DFT results

monoclinic palladium phosphide PdP2 (space group #15) was studied in DFT (r2SCAN), where its strongest IR peak position equals 290 1/cm, its band strength A of the most intense IR absorption equals 118 km/mol, its sum of IR intensities equals 278 km/mol and its highest polar longitudinal optical phonon frequency equals 436 1/cm.